Q: What does PET-OMat-S (machine-learned potential) give for Al1 Mo4 Nb2 Ti1 [C2/m]?
A: The cell volume (16 atoms) is 260.3 Å³ and the volume per atom is 16.27 Å³.

Task: estimate the r²SCAN+SOC result for As1 Bi1 Ga2 Sn4 [I-4].
Answer: unit cell volume 503.7 Å³, number of formula units Z 2 and volume per atom 31.48 Å³

Task: estimate the r2SCAN result for Rb1 S2 Tl1 [I4/mcm].
Answer: volume of the unit cell (Z = 4) 455.7 Å³

Q: What does PBEsol give for Ga1 Sb1 [R-3m]?
A: The unit cell volume (hexagonal axes, Z = 6) is 345.2 Å³ and the volume per atom is 28.76 Å³.

Q: What does PBEsol give for CaNb2O4 [Cmm2]?
A: The volume of the unit cell (28 atoms) is 346.1 Å³ and the volume per atom is 12.36 Å³.

Q: What does PBE+D3 give for Te [C2/m]?
A: The cell volume V (6 atoms) is 191.3 Å³ and the volume per atom is 31.89 Å³.

Task: estimate the r2SCAN result for HgZn3S4 [P-4m2].
Answer: unit cell volume 168.3 Å³ and number of formula units Z 1

Task: estimate the r2SCAN result for Ag2 Al3 Zn4 [C2/m].
Answer: unit cell volume 283.1 Å³, number of atoms in the cell 18 and volume per atom 15.73 Å³

Q: What does r2SCAN give for C1 Si1 Sn1 [P-3m1]?
A: The unit cell volume is 107.2 Å³ and the number of formula units Z is 2.

Task: estimate the r2SCAN result for Ag32 Ir1 Sc31 [Im-3m].
Answer: unit cell volume 2527 Å³, number of formula units Z 2 and volume per atom 19.74 Å³

Q: What does GFN1-xTB (tight binding) give for 3R-NbS2 [R3m] (remark: doubtful: it relaxed to a cell whose proportions differ from the given one's by over 8%)?
A: The unit-cell volume (hexagonal axes) is 143.4 Å³ and the number of atoms in the cell is 9.

Task: estimate the r²SCAN+rVV10 result for C1 F6 Fe2 O2 [Ima2].
Answer: unit cell volume (44 atoms) 560.1 Å³